Computed values

Ti3Te5Se (P31m) was studied in rVV10, where its volume of the unit cell (Z = 1) equals 244.8 Å³.
Within PET-OMat-S (machine-learned potential), Sb<sub>4</sub>CuNiC<sub>2</sub>S<sub>4</sub> (Cm, monoclinic) is found to have a volume of the conventional unit cell (24 atoms) of 457.1 Å³.
PtAgF<sub>6</sub> (R-3, rhombohedral) was studied in PBEsol, where its unit cell volume (hexagonal axes, 24 atoms) equals 330.0 Å³.
Within r2SCAN+rVV10, AgIrO<sub>2</sub> (R-3m, rhombohedral) is found to have a unit cell volume (hexagonal axes) of 157.8 Å³, a number of atoms in the cell of 12 and a volume per atom of 13.15 Å³.
Within optB88-vdW, ordered HfTe₀.₅Se₀.₅S₄ (No. 2) is found to have a unit cell volume (12 atoms) of 275.4 Å³.
Within PBEsol, TaMoN (Cm, monoclinic) (remark: doubtful: it relaxed to a cell whose proportions differ from the given one's by over 8%) is found to have a conventional cell volume (6 atoms) of 74.77 Å³.
Within AM05, Th<sub>7</sub>Rh<sub>3</sub> (P6<sub>3</sub>mc, hexagonal) is found to have a cell volume V of 524.0 Å³ and a number of formula units Z of 2.
KRhPb<sub>3</sub> (Pm-3m, cubic) was studied in PBE, where its unit cell volume equals 162.7 Å³ and its number of formula units Z equals 1.
C<sub>2</sub>H<sub>9</sub>N<sub>11</sub>O<sub>8</sub> (C2/c, monoclinic) was studied in r2SCAN+D3(BJ), where its volume of the conventional unit cell (Z = 4) equals 1077 Å³.
Within optB88-vdW, CaC2 (I4/mmm) is found to have a volume of the unit cell of 94.38 Å³ and a number of atoms in the cell of 6.
Sr<sub>3</sub>Cr<sub>2</sub>O<sub>8</sub> (P-1, triclinic) was studied in r2SCAN+U, where its unit-cell volume equals 361.1 Å³ and its number of atoms in the cell equals 26.
Ti<sub>2</sub>AlC MAX phase was studied in revPBE+D3, where its cell volume (Z = 2) equals 105.8 Å³ and its volume per atom equals 13.22 Å³.
Cd2SeTe (P4/nmm) was studied in rev-vdW-DF2, where its unit cell volume equals 205.6 Å³, its number of formula units Z equals 2 and its volume per atom equals 25.70 Å³.
CsNd<sub>12</sub>Te<sub>14</sub> (Pmm2, orthorhombic) was studied in r2SCAN+rVV10, where its cell volume V (27 atoms) equals 957.4 Å³.
Within LAK, MgCuNiAl (F-43m) is found to have a volume of the unit cell of 216.5 Å³ and a number of atoms in the cell of 16.
Hf<sub>2</sub>SeS<sub>3</sub> (Cm, monoclinic) was studied in LDA, where its unit cell volume equals 255.7 Å³, its number of formula units Z equals 2 and its volume per atom equals 21.31 Å³.
Mg<sub>6</sub>Tl<sub>2</sub>N (Fm-3m, cubic) was studied in HSE06, where its cell volume (Z = 4) equals 700.9 Å³ and its volume per atom equals 19.47 Å³.
In<sub>2</sub>AlP<sub>2</sub>As (I-4m2, tetragonal) was studied in PBEsol, where its conventional cell volume (12 atoms) equals 293.3 Å³.
Within MACE-MPA-0 (machine-learned potential), Ba<sub>2</sub>MgO<sub>3</sub> (P-3m1, trigonal) is found to have a unit cell volume (6 atoms) of 105.0 Å³ and a volume per atom of 17.50 Å³.
Hg<sub>2</sub>Cd<sub>3</sub>S<sub>4</sub>Te (R3m, rhombohedral) was studied in PBEsol, where its cell volume V (hexagonal axes) equals 802.4 Å³ and its number of atoms in the cell equals 30.
Within PBE, Lu2ScGa9 (P-3m1) is found to have a cell volume (12 atoms) of 221.1 Å³ and a volume per atom of 18.42 Å³.
Cu<sub>3</sub>P (Pm-3m, cubic) was studied in rev-vdW-DF2, where its volume of the conventional unit cell equals 85.36 Å³, its number of atoms in the cell equals 4 and its volume per atom equals 21.34 Å³.
Within MACE-MPA-0 (machine-learned potential), BaCaSn<sub>2</sub>O<sub>6</sub> (Fm-3m, cubic) is found to have a volume of the unit cell of 562.9 Å³, a number of formula units Z of 4 and a volume per atom of 14.07 Å³.
Within PBEsol, AlIn2GaTe4 (I222) is found to have a unit cell volume of 449.5 Å³ and a number of atoms in the cell of 16.
Al<sub>5</sub>HfN<sub>6</sub> (C2/m, monoclinic) was studied in PBEsol, where its unit cell volume equals 214.6 Å³, its number of formula units Z equals 2 and its volume per atom equals 8.943 Å³.
Sr2Ag4Ga3Al (P-4m2) was studied in r2SCAN, where its unit cell volume equals 218.1 Å³ and its number of formula units Z equals 1.
Within MACE-MPA-0 (machine-learned potential), Mn<sub>3</sub>FeCo<sub>4</sub> (I4/mmm, tetragonal) is found to have a conventional cell volume (16 atoms) of 178.3 Å³.
Ta<sub>4</sub>RhFe<sub>3</sub> (P4/mmm, tetragonal) was studied in HSE06 (remark: doubtful), where its unit cell volume equals 121.4 Å³, its number of formula units Z equals 1 and its volume per atom equals 15.18 Å³.
Within PBEsol, NaGaTe2 (P-4m2) is found to have a unit cell volume (Z = 1) of 134.8 Å³ and a volume per atom of 33.71 Å³.
OsTcO<sub>4</sub> (P2<sub>1</sub>, monoclinic) was studied in r2SCAN, where its unit cell volume (Z = 2) equals 127.8 Å³ and its volume per atom equals 10.65 Å³.
Li<sub>5</sub>Cu<sub>3</sub>Mn<sub>4</sub>O<sub>12</sub> (C2/m, monoclinic) was studied in r2SCAN+U, where its unit cell volume equals 442.6 Å³ and its number of formula units Z equals 2.
Ca<sub>4</sub>Al<sub>3</sub>GaAs<sub>4</sub>O<sub>4</sub> (Cm, monoclinic) was studied in PBEsol, where its cell volume equals 587.5 Å³, its number of formula units Z equals 2 and its volume per atom equals 18.36 Å³.